Task: estimate the r²SCAN result for Mg3Rh3CuZn2 [No. 189].
Answer: Rh 4d contribution to N(EF) in states per eV per Rh atom 0.41, Cu 3d contribution to N(EF) in states per eV per Cu atom 0.066 and Zn 3d contribution to N(EF) in states per eV per Zn atom 0.007

Q: What does r²SCAN give for Li7TaO6 [No. 1]?
A: The density is 4.33 g/cm³, the E_compound − E_competing phases is 15 meV atom⁻¹ and the cohesion energy is 4.97 eV atom⁻¹.

Q: What does r²SCAN give for Ca2Rh3 [No. 64]?
A: The EFG tensor eigenvalue Vzz for Ca is -1.61 ×10²¹ V/m², the asymmetry parameter of the electric field gradient at Ca is 0.62, the magnitude of CQ(Ca) is 1.58 MHz and the frequency of the uppermost Ca NQR line is 0.326 MHz.

Q: What does DD-r2SCANH give for Y3ScO6 [No. 148]?
A: The calculated direct band gap is 7.160 eV.

Q: What does HSE06 give for a B_{Al}-C_{N} pair in wurtzite aluminium nitride?
A: The net magnetic moment of the defect with charge +2 is 1 μ_B, the net magnetic moment of the defect with charge 0 is 1 μ_B and the net magnetic moment of the defect with charge -1 is 0 μ_B.

Q: What does r²SCAN give for CuCo2Se4 [No. 12]?
A: The absorption cross section per unit volume of a small sphere in water from 400 to 700 nm is 19 μm²/μm³ and the absorption cross section per unit volume of a small sphere in water from 700 to 1350 nm is 5.6 μm²/μm³.

Q: What does r²SCAN give for YMo2Al4 [No. 139]?
A: The CIELAB lightness L* is 75, the a* is 4, the CIELAB b* is 2 and the C* is 5.

Q: What does r2SCAN+rVV10 give for NaCeNiSe3 [P21/m]?
A: The saturation magnetization is 0.17 T and the DOS spin polarization at EF is 79 %.